Calculated properties

| compound | symmetry | case | functional | remark | result |
|---|---|---|---|---|---|
| F3 K1 O1 V1 | C2/m, no. 12 | - | r²SCAN+U | - | largest spin moment within a sphere 0.73 μB; mean spin splitting in the top 1 eV of filled states 0.002 eV; mean spin splitting in the bottom 1 eV of empty states 0.005 eV; best other order less best altermagnet 0.0 meV per magnetic atom |
| TaSn2SSe5 | Cm | sheet, 1 layer | HSE12 | doubtful | work function 5.3 eV |
| Au1 In2 Na3 | Fd-3m, no. 227 | - | DFT-r2SCAN | - | phonon-limited resistivity at 300 K 76 μΩ cm |
| As3 La2 Pt4 Sb1 | P-4m2, no. 115 | - | DFT-r2SCAN | - | reflectance (450 nm) 45 %; reflectance (550 nm) 47 %; reflectance (633 nm) 47 %; reflectance (650 nm) 47 % |